We ran r²SCAN on Ba2Zn4GaSi3 [P-4m2] and found that its zz component of the Ba electric-field-gradient tensor in its principal axis system is 4.77 ×10²¹ V/m², its quadrupole asymmetry parameter for barium is 0.42, its modulus of the barium nuclear quadrupole coupling e²Qq/h is 27.2 MHz, its highest-frequency Ba NQR line is 14.0 MHz, its zz component of the Ga electric-field-gradient tensor in its principal axis system is -10.4 ×10²¹ V/m² and its quadrupole asymmetry parameter for gallium is 0.00.
We ran r2SCAN with HSE06 band edges on Li on Mg's site in MgCN2 [P63/mmc] (remark: further charges may be stable) and found that its unpaired electron count at charge 0 is 1 and its unpaired electron count at charge -1 is 0.00.
When Dy3CuSiSe7 [P6_3] is calculated with r²SCAN, the elastic constant C11 is 114 GPa, the elastic constant C12 is 38.7 GPa, the elastic constant C13 is 47.8 GPa, the elastic constant C33 is 67.5 GPa and the elastic constant C44 is 33.2 GPa.
We ran r²SCAN on V_Ga^{0} in BaSr2GaO4F [I4/mcm] (Ga-rich conditions) and found that its formation energy of the unrelaxed defect is 9.33 eV and its change in total magnetic moment is 1 μ_B.
We ran HSE06 on Cs2OsO4 [Cmcm] and found that its max. abs. magnetic moment per Os atom (within atomic spheres) is 0.70 μ_B and its max. abs. magnetic moment per O atom (within atomic spheres) is 0.18 μ_B.
We ran r2SCAN+rVV10 on amorphous Al78Zr22 oxide (remark: a learned potential made the glass) and found that its vibrational specific heat (harmonic, T = 100 K) is 0.198 J g⁻¹ K⁻¹, its vibrational specific heat (harmonic, T = 150 K) is 0.343 J g⁻¹ K⁻¹, its vibrational specific heat (harmonic, T = 200 K) is 0.470 J g⁻¹ K⁻¹, its vibrational specific heat (harmonic, T = 250 K) is 0.573 J g⁻¹ K⁻¹, its vibrational specific heat (harmonic, T = 300 K) is 0.652 J g⁻¹ K⁻¹ and its vibrational specific heat (harmonic, T = 400 K) is 0.760 J g⁻¹ K⁻¹.
We ran r²SCAN on the (001) surface of HfTaB2 [Amm2] and found that its E_surf is 2.84 J m⁻².
We ran PBEsol on V_Rb^{0} in Rb2TaSCl5 [I4mm] (supercell size: 36 atoms, reference: pure elements) and found that its E_f is 4.74 eV.
When Ni2CuZn [P4/mmm] is calculated with r²SCAN, the E_f is -0.10 eV/atom.
When PbMn2SeTe2 [P3m1] is calculated with LDA (remark: not the ground state), the magnetization M is 1.65 μB per atom.
When pyrochlore Tl2Pt2O7 is calculated with r²SCAN (remark: without LO-TO splitting), the highest phonon wavenumber at q = 0 (without LO–TO splitting) is 719 cm⁻¹.
We ran r²SCAN on Ga2Te3 [Cc] and found that its bulk modulus B is 27 GPa.
We ran r²SCAN on BaAg3In3 [Pmmn] and found that its average QTAIM atomic volume of Ba is 27.6 Å3, its average QTAIM atomic volume of Ag is 23.8 Å3 and its average QTAIM atomic volume of In is 24.6 Å3.
We ran r2SCAN+SOC on electrons in Al2SnS4 [Cccm] and found that its Seebeck coefficient at 900 K and a carrier concentration of 1e+18 cm⁻³ is -680 μV/K, its Seebeck coefficient at 900 K and a carrier concentration of 1e+19 cm⁻³ is -482 μV/K, its Seebeck coefficient at 900 K and a carrier concentration of 1e+20 cm⁻³ is -291 μV/K and its Seebeck coefficient at 900 K and a carrier concentration of 1e+21 cm⁻³ is -140 μV/K.
When Au_Ti in O0.6667Ti0.3333 glass (average over sites) is calculated with HSE06 (remark: this method missed its lab check; a learned potential made the glass), the ε_vert(0→-1) − E_VBM is 2.48 eV, the vertical (Franck–Condon) 0 → -1 transition level below the CBM is 1.76 eV, the ε_vert(-1→0) − E_VBM is 0.12 eV, the vertical (Franck–Condon) -1 → 0 transition level below the CBM is 4.11 eV, the ε_vert(-1→-2) − E_VBM is 4.05 eV and the vertical (Franck–Condon) -1 → -2 transition level below the CBM is 0.19 eV.
We ran a learned potential on Sr0.47Si0.26Al0.2Y0.07O1.395 glass and found that its ρ_mass is 3.758 g/cc, its atom density is 65.768 atoms/nm³ and its average cation coordination number is 5.480.
When n-type conduction in Rb3ScCl6 [Fm-3m] is calculated with r2SCAN+SOC, the (S²σ/τ)_max at T = 300 K is 17 ×10¹⁰ W/(m K² s), the (S²σ/τ)_max at T = 600 K is 16 ×10¹⁰ W/(m K² s) and the (S²σ/τ)_max at T = 900 K is 14 ×10¹⁰ W/(m K² s).
We ran r2SCAN+U shifted to the HSE06 gap on Li4MnIrO6 [C2] and found that its computed E_onset − Eg is 0.20 eV, its photon energy hν at the 10 per micron onset of direct absorption is 2.84 eV, its 589 nm absorption coefficient due to k-conserving transitions is 4.7 per μm and its ideal solar cell efficiency for a 0.5 μm thick absorber with direct absorption only is 23.1 %.
When Ca2OS [I-42d] is calculated with r²SCAN (remark: doubtful), the directionally averaged hole effective mass (harmonic mean) is 2.861 m_e.
When C14H12ClNO [Pc] is calculated with r2SCAN+rVV10, the C 2p orbital occupancy per atom is 2.8, the centre of gravity of the occupied C 2p states with respect to the top of the valence band is -4.97 eV, the H 1s orbital occupancy per atom is 0.7, the centre of gravity of the occupied H 1s states with respect to the top of the valence band is -5.85 eV, the O 2p orbital occupancy per atom is 4.6 and the centre of gravity of the occupied O 2p states with respect to the top of the valence band is -4.96 eV.
We ran r²SCAN on MnFe6Co5 [Cmmm] and found that its bulk modulus B is 180 GPa.
When YAg3Te3 [P-31m] (carriers: electrons) is calculated with a thermal average over PBEsol's bands (fitted to HSE06's, with spin-orbit coupling) (remark: not converged), the n-type conductivity effective mass from HSE06 bands is 0.324 m_e.
We ran r2SCAN+rVV10 on Si0.52Al0.28P0.2O1.96 glass (remark: a learned potential made the glass) and found that its vibrational specific heat (harmonic, T = 100 K) is 0.267 J g⁻¹ K⁻¹, its vibrational specific heat (harmonic, T = 150 K) is 0.417 J g⁻¹ K⁻¹, its vibrational specific heat (harmonic, T = 200 K) is 0.545 J g⁻¹ K⁻¹, its vibrational specific heat (harmonic, T = 250 K) is 0.652 J g⁻¹ K⁻¹, its vibrational specific heat (harmonic, T = 300 K) is 0.742 J g⁻¹ K⁻¹ and its vibrational specific heat (harmonic, T = 400 K) is 0.879 J g⁻¹ K⁻¹.
When YCuAuGa2 [P4/nmm] is calculated with r²SCAN, the bulk modulus B is 107 GPa.